Calculated properties

La2GaPS6 (Pc) by DFT-r2SCAN -> total spin moment 0.00 μB per formula unit
MgCr2Te4 (Fd-3m, #227) by r2SCAN+rVV10 -> total spin moment 6.00 μB per formula unit
double perovskite barium gadolinium niobate (I4/m, #87) by DFT-r2SCAN (remark: the magnetic order is undecided) -> total spin moment 7.0 μB per formula unit
MnIr3 (P2/m, #10) by PBEsol+SOC -> total spin moment 0.00 μB per formula unit
BaMgSbF (P4/nmm, #129) by DFT-r2SCAN -> total spin moment 0.00 μB per formula unit
PdZrTe (P4/nmm, #129) by DFT-PBEsol -> total spin moment 0.00 μB per formula unit
Ni4Mn3Cu (Fmm2) by DFT-PBEsol (remark: doubtful; another spin order may be lower) -> total spin moment 3.55 μB per formula unit
TaTe2Cl6 (C2/m, #12) by r2SCAN+rVV10 -> total spin moment 0.00 μB per formula unit
Ti4V2N3S3 (C2/c, #15) by DFT-r2SCAN -> total spin moment 0.00 μB per formula unit
Sc3TlB (Pm-3m, #221) by DFT-r2SCAN -> total spin moment 0.00 μB per formula unit
BaPbGe (Pnma, #62) by DFT-r2SCAN -> total spin moment 0.00 μB per formula unit
cubic Sr2NiWO6 (Fm-3m) by DFT-r2SCAN (remark: other calculations of this phase find no net moment) -> total spin moment 2.0 μB per formula unit
Sr3FeO4F (I4/mcm, #140) by PBE+U -> total spin moment 0.00 μB per formula unit
α-VIr (Cmmm) by DFT-PBE -> total spin moment 0.00 μB per formula unit
Cs2Hf4Ta2N9 (C2/m, #12) by r2SCAN+rVV10 -> total spin moment 0.00 μB per formula unit
Lu2CCl2 (P-3m1, #164) by DFT-HSE06 -> total spin moment 0.00 μB per formula unit
Pd5CdSb (P4/mmm, #123) by DFT-r2SCAN -> total spin moment 0.00 μB per formula unit
SrAg2Sn2 (I4/mmm, #139) by DFT-r2SCAN -> total spin moment 0.00 μB per formula unit
BaTb2Ir6 (P-3m1) by DFT-r2SCAN (remark: 4f moments left out) -> total spin moment 0.00 μB per formula unit
LaMoO4 (P21/c) by r2SCANh -> total spin moment 0.00 μB per formula unit
LiYbW2O8 (P2/c, #13) by BLYP (remark: in its own antiferromagnetic order) -> total spin moment 0.00 μB per formula unit
Mg4VO5 (I4/m, #87) by LDA (VWN) (remark: not the ground state) -> total spin moment 3.0 μB per formula unit
PbMnZnF6 (P312, #149) by rSCAN (remark: another spin order may be lower) -> total spin moment 5.00 μB per formula unit
TlZn2AuTe4 (I-42m, #121) by DFT-r2SCAN -> total spin moment 0.00 μB per formula unit